Calculated properties

CsBrF in I4/mmm was studied in r2SCAN+rVV10, where its CBM effective mass equals 2.10 m0. Within r2SCAN with HSE06 band edges, silicon substituting for arsenic (Si_As) in MgAs4 in P41212 (8b lattice site, (x, y, z) = (0.07, 0.68, 0.8), growth limit where this defect forms most easily) is found to have a formation energy at the VBM for charge state +1 of 0.96 eV, a formation energy at the VBM for charge state 0 of 1.15 eV and a formation energy at the VBM for charge state -1 of 1.50 eV. Cu(AsF6)F in Imma was studied in HSE, where its electronic part of the relative permittivity (ε_el) equals 1.98, its refr. index equals 1.41, its double refraction equals 0.057, its sub-gap reflectivity R equals 0.029 and its electronic contribution to the polarizability equals 7.42 Å³ per formula unit. Within r2SCAN+rVV10, tetragonal CdZnTe2(100) [zincblende (110)] on rutile-type CoF2(100) is found to have a work of separation of 0.625 J m⁻², a shortest interatomic distance across the interface of 2.07 Å and an interface dipole of -0.631 eV. Within r2SCAN+U, Mn2OF3 in Pnma is found to have a net magnetic moment μ of 0.00 μB/atom. C2H3AgN4 in C2/c was studied in r2SCAN+rVV10, where its formation energy from the elements equals 0.11 eV per atom. Within TM, ordered RuGe0.2Si0.8 in P4/mmm is found to have a calculated E_g of 0.00 eV. Within r²SCAN, tantalum diantimonide in C2/m is found to have a D_calc of 10.33 g/cm^3, a ΔE vs. competing phases of -55 meV per atom, a cohesive energy of 4.53 eV per atom and a density of states at the Fermi level of 0.11 per eV per atom.